DFT results

holmium gallium oxide (Ho3GaO6) in Cmc2_1 was studied in r2SCAN meta-GGA, where its main Raman peak position equals 652 cm^-1 and its Tr(ε∞)/3 equals 3.86.

AgAs3O8 in C2/m was studied in r2SCAN shifted to the HSE06 gap, where its computed onset energy in excess of the band gap Eg equals 0.35 eV, its direct absorption onset at α = 10 μm⁻¹ equals 5.19 eV, its absorption coefficient at 589 nm from direct transitions equals 0.00 per μm and its theoretical maximum power conversion efficiency of a 0.5 μm thick solar cell from direct absorption equals 9.4 %.

Within r2SCAN meta-GGA, the Ta-Mn-Fe compound Ta2Mn3Fe in R-3m is found to have an electronic density of states at the Fermi level N(EF) of 0.89 per eV per atom.

Pb3CaGe2O8 in C2 (uniaxially strained by +1% along [010]) was studied in N12, where its computed VBM–CBM gap equals 3.1 eV.

Within HSE06 hybrid DFT, barium gold gallium germanide (BaAu2GaGe) in I-4m2 (ε_biax = -2.25% in the (110) plane, all other strains zero) is found to have a frequency of the lowest Γ-point optical mode (negative values denote imaginary frequencies) of 56.57 cm^-1.

DyLi2SbS4 in P2/m was studied in r2SCAN meta-GGA, where its effective mass of electrons equals 0.45 m_0.

In4GeSb2Te in I-42m was studied in r2SCAN+rVV10, where its mean Bader basin volume V_Bader of In equals 27.2 Å³, its mean Bader basin volume V_Bader of Ge equals 30.8 Å³, its mean Bader basin volume V_Bader of Sb equals 41.5 Å³ and its mean Bader basin volume V_Bader of Te equals 45.0 Å³.

Within r2SCAN meta-GGA, hafnium tin oxide (HfSnO4) in I-4m2 (T/K = 300) is found to have a median phonon mean free path for heat conduction of 52 nm, a median group speed of heat-conducting phonon modes of 2.9 km/s and a median τ of heat-carrying phonons of 16 ps.